When Si2CGe in I-42d is calculated with PET-OMAD-S (machine-learned potential), the unit-cell volume is 236.1 Å³, the number of formula units Z is 4 and the volume per atom is 14.76 Å³.

We ran r2SCAN on LiPt$_{4}$Be$_{2}$ intermetallic in P4/mmm, no. 123 and found that its volume of the unit cell is 87.99 Å³, its number of formula units Z is 1 and its volume per atom is 12.57 Å³.

We ran r2SCAN+U on Cs$_{2}$LiCr$_{3}$F$_{10}$ (cesium lithium chromium fluoride) in P-1, no. 2 and found that its cell volume (Z = 1) is 251.5 Å³.

When Pr$_{2}$Cu$_{2}$Cd intermetallic in C2/m, no. 12 is calculated with r2SCAN, the unit cell volume is 468.8 Å³ and the number of atoms in the cell is 20.

When In$_{2}$Al$_{2}$N$_{3}$As in Pmm2, no. 25 is calculated with BEEF-vdW, the unit cell volume (8 atoms) is 127.4 Å³.

We ran OFR2 on KCdBi intermetallic in P4/nmm, no. 129 and found that its volume of the conventional unit cell (Z = 2) is 195.6 Å³.

We ran r2SCAN on WSi2C3 in P3m1 and found that its unit-cell volume (Z = 1) is 67.11 Å³.

When ZrCu$_{2}$SiGe in Cmcm, no. 63 is calculated with HSE06, the cell volume V is 298.3 Å³ and the number of formula units Z is 4.

We ran r2SCAN on MnPtZn$_{2}$ intermetallic in Fm-3m, no. 225 and found that its volume of the unit cell is 225.1 Å³ and its number of atoms in the cell is 16.

We ran r2SCAN+rVV10 on Ba4InSbTe4 in P3m1 and found that its cell volume V is 415.2 Å³ and its number of atoms in the cell is 10.

When In2Te in P-3m1 is calculated with PBEsol, the volume of the conventional unit cell (Z = 1) is 88.79 Å³.

We ran r2SCAN on GaAlN$_{2}$ (gallium aluminum nitride) in Pna2$_{1}$, no. 33 and found that its cell volume V (16 atoms) is 174.5 Å³.

We ran r2SCAN on Sr$_{2}$SSe in R-3m, no. 166 and found that its unit cell volume (hexagonal axes) is 350.9 Å³ and its number of formula units Z is 3.

We ran r2SCAN on HgMnS$_{2}$ (mercury manganese sulfide) in Pna2$_{1}$, no. 33 and found that its unit cell volume is 376.5 Å³ and its number of formula units Z is 4.

When HfCu$_{2}$ intermetallic in I4/mmm, no. 139 is calculated with PBEsol, the unit-cell volume (6 atoms) is 87.56 Å³.

We ran r2SCAN on Y3NiGa3Si2 in P-62m and found that its cell volume V is 168.4 Å³, its number of formula units Z is 1 and its volume per atom is 18.71 Å³.